{"compound": "ZnTl2SiSe4", "space_group": "I-42m, tetragonal", "method": "r2SCAN+rVV10", "unit-cell volume (Z = 2) [Å³]": 407.7}
{"compound": "corundum-type titanium(III) oxide", "method": "PBEsol", "unit-cell volume (hexagonal axes) [Å³]": 304.6, "number of formula units Z": 6}
{"compound": "GaCaNO", "space_group": "Pca2_1, orthorhombic", "method": "PBEsol", "unit-cell volume (16 atoms) [Å³]": 222.1}
{"compound": "CsYHgSe3", "space_group": "Cmcm", "method": "r2SCAN+D4", "unit-cell volume [Å³]": 752.9, "number of formula units Z": 4}